Computed values

formula & symmetry & functional & result \\
\hline
Br$_{3}$Cs$_{2}$Ge$_{2}$I$_{3}$ & Pmmm & DFT-PBE & unit cell volume (10 atoms) 396.3 Å³ \\
GeSc$_{2}$Se$_{4}$ & C2/m & DFT (LDA) & unit-cell volume 321.6 Å³; number of atoms in the cell 14 \\
Al$_{2}$Co$_{3}$Ni$_{3}$ & P-6m2 & vdW-DF2 & cell volume V 98.24 Å³; number of atoms in the cell 8 \\
MgSb2O6 & P42/mnm & SevenNet-l3i5 (machine-learned potential) & volume of the conventional unit cell (18 atoms) 209.6 Å³ \\